{"compound": "Sr8Mn3RuO16", "space_group": "No. 139", "method": "r2SCAN+U", "unit cell volume [Å³]": 743.1, "number of formula units Z": 2}